Calculated properties

Q: What does r2SCAN give for Sc$_{3}$Ir$_{4}$P$_{4}$ [Immm, #71]?
A: The cell volume (22 atoms) is 332.4 Å³ and the volume per atom is 15.11 Å³.

Q: What does PBEsol give for Sc$_{4}$PtCu$_{2}$Ga [R-3m, #166]?
A: The cell volume (hexagonal axes, Z = 3) is 411.5 Å³ and the volume per atom is 17.14 Å³.

Task: estimate the SOGGA result for HfZrC$_{2}$ [P3m1, #156].
Answer: unit cell volume 198.2 Å³ and number of atoms in the cell 16

Q: What does r2SCAN give for Sc4RuIr3 [Im-3m]?
A: The volume of the conventional unit cell (Z = 2) is 263.2 Å³ and the volume per atom is 16.45 Å³.

Q: What does HSE06 give for Hg5W18O54 [P31m]?
A: The cell volume V (Z = 1) is 1093 Å³.

Task: estimate the r2SCAN result for LiBeTiF$_{7}$ [R3, #146].
Answer: unit cell volume (hexagonal axes, 30 atoms) 455.4 Å³

Q: What does revPBE give for AgBiP$_{2}$S$_{6}$ [P-1, #2] (remark: it relaxed far from the starting structure)?
A: The cell volume V (Z = 2) is 667.6 Å³.

Q: What does r2SCAN give for Y$_{2}$Au$_{3}$Zn$_{4}$Al [P-4m2, #115]?
A: The unit cell volume is 188.6 Å³ and the number of formula units Z is 1.

Task: estimate the LDA result for Ga$_{3}$AlP$_{2}$NAs [Pm, #6].
Answer: volume of the conventional unit cell 144.7 Å³ and number of atoms in the cell 8

Task: estimate the MACE-MPA-0 (machine-learned potential) result for SrZrCO [P3m1].
Answer: unit cell volume 75.96 Å³ and number of formula units Z 1

Task: estimate the r2SCAN result for TlTaO3 [Pm-3m].
Answer: unit cell volume 66.15 Å³ and number of formula units Z 1

Q: What does rVV10 give for ScSb$_{3}$STe$_{5}$ [Pm, #6]?
A: The cell volume (10 atoms) is 320.0 Å³.

Q: What does r2SCAN give for rock-salt PbTe [Fm-3m, #225]?
A: The unit cell volume is 277.7 Å³, the number of formula units Z is 4 and the volume per atom is 34.71 Å³.

Task: estimate the r2SCAN result for triclinic CaGe$_{2}$O$_{5}$.
Answer: cell volume V 181.8 Å³ and number of atoms in the cell 16

Q: What does MACE-MPA-0 (machine-learned potential) give for Hf$_{2}$ZrTiO$_{8}$ [Imm2, #44]?
A: The unit cell volume is 296.8 Å³, the number of atoms in the cell is 24 and the volume per atom is 12.37 Å³.

Q: What does PET-OMat-S (machine-learned potential) give for Zr$_{3}$FeCu [Fmmm, #69]?
A: The volume of the unit cell (40 atoms) is 748.6 Å³.